Computed values

MS-PBEl predicts that Hf5WCo4 [P4/mmm] has a total magnetic moment per atom of 0.36 μ_B/atom.